compound	symmetry	method	remark	formation energy per atom [eV per atom]
garnet-type Co3Al2Si3O12	-	revPBE	-	-1.98
orthorhombic In3B2As5	No. 44	LDA	doubtful: it includes the strain energy of another functional's geometry	0.07